According to r2SCAN meta-GGA, LaAu2Al2 in I4/mmm has a calculated E_gap of 0.00 eV.

At the r2SCAN with HSE06 band edges level, a H interstitial in BeZnSi2P4 in I-4 shows a (+/-) defect level above the top of the valence band of 1.35 eV and a (+/-) defect level below the bottom of the conduction band of 0.61 eV.

At the HSE06 hybrid DFT level, La6Co2N (lanthanum cobalt nitride) in C2/m shows a density of electronic states g(E) within roughly 0.2 eV on either side of the Fermi level of 0.723 states/eV per atom.

According to r2SCAN meta-GGA, Ca2PtGe2 in C2/m has an atomic volume of 21.7 Å³/atom.

At the r2SCAN+rVV10 level, Tl2PbSnCl6 (thallium lead tin chloride) in P21/c shows an avg. Bader vol. (Tl) of 31.0 Å^3, an avg. Bader vol. (Pb) of 23.7 Å^3, an avg. Bader vol. (Sn) of 21.6 Å^3 and an avg. Bader vol. (Cl) of 32.4 Å^3.

According to DFT (PBEsol), MgZn3STe3 in Amm2 (under uniaxial strain of +1% in the [100] direction) has a calculated Eg (direct) of 0.471 eV.

At the r2SCAN meta-GGA level, Ta2NiRh in I4/mmm shows a Drude plasma frequency of 6.17 eV, a Fermi velocity vF (rms) of 5.50 ×10⁵ m/s, a figure of merit ρ0λ of 7.56 ×10⁻¹⁶ Ω m², a minimum plasma frequency of 6.01 eV, a maximum plasma frequency of 6.48 eV and a resistivity × MFP along the best axis of 6.86 ×10⁻¹⁶ Ω m².

At the r2SCAN meta-GGA level, AgZnAlF6 in P-31c shows an rms displacement of F along c at 298 K of 0.148 Å and a √⟨u_⊥c²⟩ of F at 298 K of 0.127 Å.

At the HSE06 hybrid DFT level, a H interstitial in Ruddlesden-Popper strontium orthostannate in I4/mmm shows a (+/-) defect level above the top of the valence band of 3.46 eV and a (+/-) defect level below the bottom of the conduction band of 1.05 eV.

At the r2SCAN+rVV10 level, amorphous germanium-arsenic-selenium (29 at.% Ge, 5 at.% As and 66 at.% Se) (remark: a learned potential made the glass) shows a material density of 4.171 g cm⁻³, a tensile modulus of 15.4 GPa, an average atomic coordination of 2.62, an avg. bond length of 2.385 Å and a ΔE_form of -0.183 eV atom⁻¹.

According to r2SCAN meta-GGA, Cu6SnO8 (copper tin oxide) in Fm-3m has an average phonon frequency of the Cu atoms of 224 cm⁻¹, an average phonon frequency of the Sn atoms of 182 cm⁻¹ and an average phonon frequency of the O atoms of 467 cm⁻¹.

According to r2SCAN meta-GGA, the Zr-Ta-Rh compound Zr5TaRh6 in C2/m has a formation energy of -0.82 eV atom⁻¹.

At the DFT (PBEsol) level, Mn2GeSe4 in I-42m (-1.6% uniaxial strain along [001]) shows a maximum spin magnetic moment on a single atom of 3.891 Bohr magnetons, a magnetocrystalline anisotropy K per atom (K > 0 for an easy axis) of -0.102 meV atom⁻¹, a magneto-crystalline anisotropy energy (MAE) per volume (positive values favour an easy axis) of -0.683 MJ/m³, an orbital magnetic moment of the most magnetic element of 0.017 Bohr magnetons and a strain-induced change in total energy of 0.358 meV atom⁻¹.

According to r2SCAN+rVV10, ZnWS4 (zinc tungsten sulfide) in C2/c (remark: without LO-TO splitting) has a highest optical phonon frequency at Γ of 457 cm⁻¹.

According to r2SCAN meta-GGA, SrVHTeO6 in P21/c (300 K) has a phonon thermal conductivity of 1.6 W/mK, a lattice thermal conductivity without isotope scattering of 1.6 W/mK, a lattice contribution to the thermal conductivity with 100 nm grains of 1.4 W/mK, a phonon thermal diffusivity of 0.75 mm²/s and a constant-volume heat capacity of 2.08 MJ/(m³ K).

According to evGW0 from r2SCAN, perovskite YGaO3 in Pnma has a lowest direct quasiparticle bandgap at the evGW₀ level of 6.67 eV.